Computed values

Zn(NO<sub>3</sub>)<sub>2</sub> [No. 146] by r2SCAN+rVV10 => elastic stiffness constant C<sub>15</sub> 2.3 GPa
Ni<sub>2</sub>PdGe<sub>4</sub> [No. 166] by r²SCAN => elastic stiffness constant C<sub>11</sub> 196 GPa, elastic stiffness constant C<sub>12</sub> 122 GPa, elastic stiffness constant C<sub>13</sub> 83.3 GPa, elastic stiffness constant C<sub>33</sub> 259 GPa, elastic stiffness constant C<sub>44</sub> 61.9 GPa, elastic stiffness constant C<sub>14</sub> 1.3 GPa
C<sub>10</sub>H<sub>18</sub>CaO<sub>5</sub> [No. 2] by r2SCAN+rVV10 => elastic stiffness constant C<sub>45</sub> -2.9 GPa, elastic stiffness constant C<sub>46</sub> 0.1 GPa, elastic stiffness constant C<sub>56</sub> -2.4 GPa
SrGa<sub>2</sub>Al<sub>4</sub> [No. 65] by r²SCAN => elastic stiffness constant C<sub>44</sub> 35.8 GPa, elastic stiffness constant C<sub>55</sub> 25.8 GPa, elastic stiffness constant C<sub>66</sub> 26.8 GPa
Li<sub>2</sub>Ti<sub>6</sub>O<sub>13</sub> [No. 12] by r²SCAN => elastic stiffness constant C<sub>11</sub> 206 GPa, elastic stiffness constant C<sub>12</sub> 82.9 GPa, elastic stiffness constant C<sub>13</sub> 93.1 GPa, elastic stiffness constant C<sub>22</sub> 245 GPa, elastic stiffness constant C<sub>23</sub> 98.0 GPa, elastic stiffness constant C<sub>33</sub> 299 GPa
Ba<sub>8</sub>In<sub>2</sub>Ga [No. 12] by r²SCAN => elastic stiffness constant C<sub>11</sub> 24.4 GPa, elastic stiffness constant C<sub>12</sub> 9.5 GPa, elastic stiffness constant C<sub>13</sub> 7.9 GPa, elastic stiffness constant C<sub>22</sub> 31.6 GPa, elastic stiffness constant C<sub>23</sub> 9.1 GPa, elastic stiffness constant C<sub>33</sub> 24.7 GPa
CuInTeS [No. 9] by r2SCAN+rVV10 => elastic stiffness constant C<sub>44</sub> 35.0 GPa, elastic stiffness constant C<sub>55</sub> 35.9 GPa, elastic stiffness constant C<sub>66</sub> 15.0 GPa, elastic stiffness constant C<sub>15</sub> 1.0 GPa, elastic stiffness constant C<sub>25</sub> -0.6 GPa, elastic stiffness constant C<sub>35</sub> -0.4 GPa
BaTiF<sub>5</sub> [No. 15] by r2SCAN+U => elastic stiffness constant C<sub>44</sub> 22.9 GPa, elastic stiffness constant C<sub>55</sub> 34.8 GPa, elastic stiffness constant C<sub>66</sub> 10.2 GPa, elastic stiffness constant C<sub>15</sub> 34.7 GPa, elastic stiffness constant C<sub>25</sub> -13.7 GPa, elastic stiffness constant C<sub>35</sub> -21.4 GPa
ScAlCr<sub>2</sub>S<sub>6</sub> [No. 146] by r²SCAN => elastic stiffness constant C<sub>15</sub> -5.7 GPa
Sc5IrIn4 [P4/mmm] by r²SCAN => elastic stiffness constant C<sub>11</sub> 125 GPa, elastic stiffness constant C<sub>12</sub> 52.0 GPa, elastic stiffness constant C<sub>13</sub> 62.8 GPa, elastic stiffness constant C<sub>33</sub> 121 GPa, elastic stiffness constant C<sub>44</sub> 63.5 GPa, elastic stiffness constant C<sub>66</sub> 52.0 GPa
Rh<sub>2</sub>SnSi [No. 59] by r²SCAN => elastic stiffness constant C<sub>44</sub> 71.0 GPa, elastic stiffness constant C<sub>55</sub> 67.1 GPa, elastic stiffness constant C<sub>66</sub> 99.6 GPa
Sr<sub>7</sub>Ir<sub>4</sub>O<sub>15</sub> [No. 4] by r²SCAN => elastic stiffness constant C<sub>46</sub> -2.4 GPa
La<sub>8</sub>Cu<sub>7</sub>O<sub>19</sub> [No. 15] by r²SCAN => elastic stiffness constant C<sub>44</sub> 61.0 GPa, elastic stiffness constant C<sub>55</sub> 57.7 GPa, elastic stiffness constant C<sub>66</sub> 53.7 GPa, elastic stiffness constant C<sub>15</sub> -6.5 GPa, elastic stiffness constant C<sub>25</sub> -0.5 GPa, elastic stiffness constant C<sub>35</sub> 8.0 GPa
Ni<sub>2</sub>ScTaO<sub>6</sub> [No. 146] by r2SCAN+U => elastic stiffness constant C<sub>15</sub> -6.3 GPa
TaCoRuIr [No. 47] by r²SCAN => elastic stiffness constant C<sub>11</sub> 413 GPa, elastic stiffness constant C<sub>12</sub> 234 GPa, elastic stiffness constant C<sub>13</sub> 231 GPa, elastic stiffness constant C<sub>22</sub> 341 GPa, elastic stiffness constant C<sub>23</sub> 176 GPa, elastic stiffness constant C<sub>33</sub> 420 GPa
CaYCu<sub>4</sub> [No. 71] by r²SCAN => elastic stiffness constant C<sub>11</sub> 120 GPa, elastic stiffness constant C<sub>12</sub> 80.5 GPa, elastic stiffness constant C<sub>13</sub> 53.8 GPa, elastic stiffness constant C<sub>22</sub> 121 GPa, elastic stiffness constant C<sub>23</sub> 50.4 GPa, elastic stiffness constant C<sub>33</sub> 77.0 GPa